Formula  Space group  Method  Strongest infrared line [cm-1]  Strongest infrared line's intensity [km/mol]  Total infrared intensity [km/mol]  Highest polar longitudinal frequency [cm-1]
cesium hexachlorotungstate(V)  #15  r2SCAN+U+rVV10 and HSE06  310  361  1438  358
YSiF<sub>7</sub>  #4  r²SCAN  683  641  3594  849
CoFeF<sub>6</sub>  #2  r2SCAN+U and HSE06  505  925  3722  678
CdZnSe<sub>2</sub>  #122  r2SCAN+rVV10 and r2SCAN  198  189  665  240
Bi<sub>2</sub>ZnO<sub>4</sub>  #12  r²SCAN  133  1616  5745  588
Zr(C2O4)(OH)2  C2/c  r²SCAN  1662  3023  10081  3598
anticotunnite caesium sulphide  -  r2SCAN+rVV10 and r2SCAN  137  182  583  214
InGa2As3  Cc  r2SCAN+rVV10 and r2SCAN  255  211  1195  279
La<sub>2</sub>SiO<sub>4</sub>Te  #57  r²SCAN  902  1079  6636  947
Na<sub>2</sub>LiAlP<sub>2</sub>  #64  r²SCAN  339  683  2269  469
Sr<sub>5</sub>SnS<sub>6</sub>  #12  r2SCAN+rVV10 and r2SCAN  151  699  5074  288
Cs2NaMnF6  I4/mmm  r2SCAN+U and HSE06  526  787  2004  579
ZnRuTaO6  P42nm  r2SCAN and HSE06  530  5352  16803  848
In<sub>2</sub>SnO<sub>5</sub>  #63  r²SCAN  473  1498  5345  762
AgFeV<sub>2</sub>O<sub>7</sub>  #2  r2SCAN+U and HSE06  741  2827  13921  1046
MoN<sub>2</sub>F<sub>4</sub>  #2  r2SCAN+U+rVV10 and HSE06  390  610  1492  738
SnW<sub>2</sub>O<sub>8</sub>  #13  r²SCAN  770  1511  10735  977
tetrabromophosphonium tribromide  #62  r2SCAN+rVV10 and r2SCAN  477  155  1024  483
MnSc2VO6  P1  r2SCAN+U and HSE06  321  1346  12140  775
pseudowollastonite (monocalcium silicate)  #15  r²SCAN  1062  738  3222  1171
SrMgNiH<sub>4</sub>  #198  r²SCAN  1503  1604  5389  1603
RbK2Mn2F7  I4/mmm  r2SCAN+U and HSE06  406  744  2419  478
MnSn2SbO8  Cmmm  r2SCAN+U and PBEsol+U  450  2699  10103  762
LaSnF7  P21/c  r²SCAN  548  453  2607  632